DFT results

1. NaLiCeBr6 (P-31c): r²SCAN+rVV10 shifted to the HSE06 gap real part of the refractive index at 589 nm with the electric field perpendicular to c 2.11, index of refraction for c-polarized light (589 nm) 2.07
2. Ba2SnP2 (P21/c): r²SCAN+rVV10 shifted to the HSE06 gap refractive index along a* (λ = 589 nm) 3.08, index of refraction for c-polarized light (589 nm) 4.09, refractive index n along [010] at λ = 589 nm 4.10
3. Cs2Bi2SnS6 (C2/m): r²SCAN+rVV10 shifted to the HSE06 gap refractive index along c* at a wavelength of 589 nm 2.61, n (E ∥ a, λ = 589 nm) 2.96, refractive index n along [010] at λ = 589 nm 2.97
4. triclinic C13H9BCl3N (P-1): r²SCAN+rVV10 shifted to the HSE06 gap 589 nm refractive index along an indicatrix axis inclined at 49° to b 1.65, principal refractive index at 589 nm (25° from a) 2.12, n(589 nm) at 44° from c 2.49